Simulation summary

crystal & symmetry & functional & remark & net moment per formula unit [μB] \\
\hline
Tl2SnTe2 & R-3m & r2SCAN+rVV10 & - & 0.00 \\
NbMoSeTe$_{3}$ & P3m1, no. 156 & rMGGAC & doubtful: the run may have ended in a false, metastable or unconverged electronic or spin state & 0.00 \\
orthorhombic perovskite cupric selenite & - & r2SCAN+U & - & 1.0 \\
PbF$_{3}$ & Cmme, no. 67 & r2SCAN+rVV10 & - & 0.00 \\
HfMnRu$_{2}$ & Fm-3m, no. 225 & r2SCAN meta-GGA & - & 0.00 \\
LaGaTeO$_{6}$ & P312, no. 149 & r2SCAN meta-GGA & - & 0.00 \\
K$_{2}$TiS$_{2}$F$_{2}$ & C2/m, no. 12 & r2SCAN+rVV10 & - & 0.00 \\
Ac2NiReO6 & R-3 & r2SCAN+U+rVV10 & - & 0.00 \\
Yb2O3 & Ia-3 & r2SCAN meta-GGA & - & 1.0 \\
HgTeO$_{2}$F$_{4}$ & P-1, no. 2 & r2SCAN+rVV10 & - & 0.00 \\
CoAgAl & P3m1, no. 156 & DFT-LDA & another spin order may be lower & 1.49 \\
CuGeI$_{2}$ & P-3m1, no. 164 & r2SCAN+rVV10 & - & 0.00 \\